Simulation summary

At the r2SCAN level, AlTa2O6 in P42/mnm, tetragonal shows a Pugh ratio (K/G) of 1.98, a longitudinal speed of sound of 7.20 km/s, a vt of 3.96 km/s, an average sound velocity of 4.41 km/s, a Debye temp. of 596 K and a lower limit of lattice thermal conductivity of 1.7 W/m-K. According to LDA, AgCuAl in P-6m2, hexagonal has a density of states within about 0.2 eV of the Fermi energy of 0.202 states/eV per atom and a Fermi velocity averaged over the Fermi surface of 11.34 10⁵ m/s. According to r2SCAN, La2YNi2 in P4/mbm, tetragonal has a CIELAB lightness L* of 83, an a* value of 1, a color parameter b* of 2 and a colour coordinate C* (CIELAB) of 2. At the HSE06 level, Eu3SnZnTe5 in R3m, rhombohedral ((0001)-plane biaxial strain: -1.5%) shows a largest local magnetic moment (spin contribution) of 6.966 μB. At the HSE06 level, KCeUS4 in Imma, orthorhombic shows a calculated E_gap of 2.42 eV. At the HSE06+D3(BJ) level, SeO2 in P42/mbc (-3.6% uniaxial strain along [100], other dimensions held) shows a calculated E_gap of 4.93 eV. According to r2SCAN, Al2CS in P-4m2, tetragonal has an electron Fröhlich coupling constant of 0.414, an e⁻ polaron binding energy of 32 meV, a polaronic electron mass of 0.30 m_0, a hole Fröhlich coupling constant of 0.650 and an Eb (hole polaron) of 51 meV. At the r2SCAN level, Ga4AlBN6 in R3, rhombohedral shows a directionally averaged hole effective mass (harmonic mean) of 0.704 m_0. According to r2SCAN, a (101) slab of CaCo2GeSi in I4mm, tetragonal (outermost layer Ca, subsurface Co) has an E_vac − EF of 2.50 eV. At the HSE06 level, S on O's site in In2O3 in Pbcn (site 8d at 0.15 0.39 0.4) (remark: further charges may be stable) shows a transition level (+4/0) above Ev of 1.44 eV and a transition level (+4/0) below Ec of 1.04 eV. At the r2SCAN level, Hf2Ti2C3O in R-3m (at 15 GPa) shows a single-crystal elastic constant C33 of 495.7 GPa, a single-crystal elastic constant C44 of 193.4 GPa, a Poisson's ratio (Hill) of 0.236, a polycrystalline P-wave velocity of 7.460 km/s, a transverse elastic wave velocity in the polycrystal of 4.387 km/s and a Debye temperature from elastic wave velocities of 657.7 K. According to r2SCAN, La2Pd5Ge2 in P4/mmm (remark: metallic, and in good metals electrons carry most of the heat) has a Pugh ratio (K/G) of 3.11, a longitudinal speed of sound of 4.16 km/s, a vt of 1.98 km/s, an average sound velocity of 2.22 km/s, a Debye temp. of 247 K and a lower limit of lattice thermal conductivity of 0.63 W/m-K. At the r2SCAN level, scheelite-type CsTcO4 shows an EFG tensor eigenvalue Vzz for Cs of -4.33 ×10²¹ V/m², a Cs quadrupolar asymmetry parameter ηQ of 0.00, a magnitude of e²qQ/h at the Cs site of 0.359 MHz, a highest nuclear quadrupole resonance frequency of cesium of 0.077 MHz, an EFG tensor eigenvalue Vzz for Tc of 0.76 ×10²¹ V/m² and a Tc quadrupolar asymmetry parameter ηQ of 0.00. According to r2SCAN + SOC, BaAl2O4 in Pnma has a spin splitting of the valence band of 0.00 meV, a valence-band spin-splitting coefficient α of 0.00 eV Å, a spin splitting ΔCB of 0.00 meV and a conduction-band spin-splitting coefficient α of 0.00 eV Å. According to r2SCAN + SOC, Mg5P8 in C2/m, monoclinic has a spin splitting of the valence band of 0.00 meV, a valence-band spin-splitting coefficient α of 0.00 eV Å, a spin splitting ΔCB of 0.00 meV and a conduction-band spin-splitting coefficient α of 0.00 eV Å. At the r2SCAN level, LaYFe2Si2 in P4mm, tetragonal shows a shear modulus G of 38.4 GPa, a modulus of elasticity of 98.0 GPa, a Poisson coefficient of 0.28, a density of 5.60 g/cm3, a K of 72.2 GPa and a universal anisotropic index of 1.2.